{"formula": "orthorhombic Ca₂TlN", "sg": "#63", "xc": "r2SCAN", "energy above the convex hull [meV per atom]": 0.0, "crystal binding energy relative to isolated atoms [eV/atom]": 3.56, "total density of states (TDOS) at E_F [per eV per atom]": 0.30, "unenhanced Sommerfeld coefficient γ [mJ/(mol K²)]": 2.80, "ρ_calc [g/cm³]": 5.59, "DFT+SOC formation energy [eV/atom]": -0.825}
{"formula": "spinel nickel orthogermanate (Ni2GeO4)", "xc": "harmonic phonons (r2SCAN+U, with PBEsol+U's Born charges)", "ω_upper/ω_lower of the lowest-lying phonon gap (r2SCAN+U, 1 if none)": 1.27, "vibrational zero-point energy at the r2SCAN+U level [meV per atom]": 71.8, "S_vib (298 K, r2SCAN+U) [J/(mol K)]": 115.5, "vibrational heat capacity C_v at 298 K from r2SCAN+U harmonic phonons [J/(mol K)]": 129.5}
{"formula": "tetragonal BaFeCoP₂", "sg": "#119", "case": "(100) face, 5.6 Å film", "xc": "PBEsol+DMFT", "Sommerfeld coefficient [mJ/(mol K²)]": 17.335}
{"formula": "rhombohedral Sc₃Au₂Al₇", "sg": "#166", "xc": "r2SCAN", "energy above the convex hull [meV per atom]": 62, "crystal binding energy relative to isolated atoms [eV/atom]": 4.22, "total density of states (TDOS) at E_F [per eV per atom]": 0.39, "unenhanced Sommerfeld coefficient γ [mJ/(mol K²)]": 11.0, "ρ_calc [g/cm³]": 5.60, "DFT+SOC formation energy [eV/atom]": -0.558}
{"formula": "tetragonal Ta₂Te", "sg": "#129", "xc": "r2SCAN+rVV10", "heat capacity C_v at 50 K [J/(mol K)]": 30.0, "heat capacity C_v at 100 K [J/(mol K)]": 56.7, "heat capacity C_v at 200 K [J/(mol K)]": 69.6, "heat capacity C_v at 298 K [J/(mol K)]": 72.3, "heat capacity C_v at 600 K [J/(mol K)]": 74.1, "heat capacity C_v at 1000 K [J/(mol K)]": 74.7}
{"formula": "tetragonal MgHfZr", "sg": "#129", "xc": "r2SCAN", "energy above the convex hull [meV per atom]": 22, "crystal binding energy relative to isolated atoms [eV/atom]": 4.59, "total density of states (TDOS) at E_F [per eV per atom]": 0.89, "unenhanced Sommerfeld coefficient γ [mJ/(mol K²)]": 6.30, "ρ_calc [g/cm³]": 7.20, "DFT+SOC formation energy [eV/atom]": 0.000}
{"formula": "tetragonal Co₆AlGe", "sg": "#123", "xc": "r2SCAN", "energy above the convex hull [meV per atom]": 27, "crystal binding energy relative to isolated atoms [eV/atom]": 4.61, "total density of states (TDOS) at E_F [per eV per atom]": 0.39, "unenhanced Sommerfeld coefficient γ [mJ/(mol K²)]": 7.36, "ρ_calc [g/cm³]": 8.32}
{"formula": "tetragonal Sc₅SnS₄", "sg": "#87", "xc": "r2SCAN", "energy above the convex hull [meV per atom]": 95, "crystal binding energy relative to isolated atoms [eV/atom]": 5.28, "total density of states (TDOS) at E_F [per eV per atom]": 0.44, "unenhanced Sommerfeld coefficient γ [mJ/(mol K²)]": 10.3, "ρ_calc [g/cm³]": 4.06, "DFT+SOC formation energy [eV/atom]": -1.760}
{"formula": "monoclinic YSc₂ZrS₄", "sg": "#10", "xc": "r2SCAN", "energy above the convex hull [meV per atom]": 94, "crystal binding energy relative to isolated atoms [eV/atom]": 5.71, "total density of states (TDOS) at E_F [per eV per atom]": 0.53, "unenhanced Sommerfeld coefficient γ [mJ/(mol K²)]": 10.00, "ρ_calc [g/cm³]": 4.46}
{"formula": "Hf2RuRh", "sg": "Fm-3m", "xc": "r2SCAN", "energy above the convex hull [meV per atom]": 54, "crystal binding energy relative to isolated atoms [eV/atom]": 6.97, "total density of states (TDOS) at E_F [per eV per atom]": 0.74, "unenhanced Sommerfeld coefficient γ [mJ/(mol K²)]": 7.00, "ρ_calc [g/cm³]": 13.69, "DFT+SOC formation energy [eV/atom]": -0.859}
{"formula": "tetragonal Ba₂Nb₅O₉", "sg": "#123", "case": "+1% biaxial strain in the (001) plane", "xc": "PBEsol+DMFT", "Sommerfeld coefficient [mJ/(mol K²)]": 9.60}
{"formula": "tetragonal RuCoCuAl", "sg": "#99", "xc": "PBEsol+DMFT", "Sommerfeld coefficient [mJ/(mol K²)]": 19.100}
{"formula": "trigonal SnHfMoS₆", "sg": "#156", "case": "at 4 GPa", "xc": "PBEsol+DMFT", "Sommerfeld coefficient [mJ/(mol K²)]": 7.227}
{"formula": "cubic Ag₃GeO₄", "sg": "#218", "xc": "r2SCAN", "energy above the convex hull [meV per atom]": 21, "crystal binding energy relative to isolated atoms [eV/atom]": 3.74, "total density of states (TDOS) at E_F [per eV per atom]": 0.34, "unenhanced Sommerfeld coefficient γ [mJ/(mol K²)]": 6.40, "ρ_calc [g/cm³]": 6.98}
{"formula": "PtB", "sg": "P-3m1", "xc": "PBEsol", "absolute entropy at 298.15 K [J/(mol K)]": 47.80}
{"formula": "amorphous In79Zn11Zr10 oxide", "xc": "r2SCAN+rVV10", "remark": "a learned potential made the glass", "S_vib(300 K) [k_B per atom]": 2.69, "zero point energy E_ZP [meV per atom]": 59.9}